DFT results

Task: estimate the r2SCAN+rVV10 with HSE06 band edges result for Ge-site Sb in Cu2MgGeTe4 (I-42m, no. 121).
Answer: ZPL energy for hole capture by the 0 charge state 0.48 eV, Franck-Condon shift d_FC for capture of a hole by a center of charge 0 0.07 eV, PL peak position for radiative hole capture by the 0 charge state 0.41 eV and emission FWHM at 300 K for hole capture in charge state 0 0.15 eV

Q: What does r2SCAN+rVV10 with HSE06 band edges give for H in an interstitial position in gallium(II) selenide (C2/m, no. 12)?
A: The zero-phonon line for electron capture in charge state 0 is 1.35 eV and the Franck-Condon shift d_FC for capture of an electron by a center of charge 0 is 1.56 eV.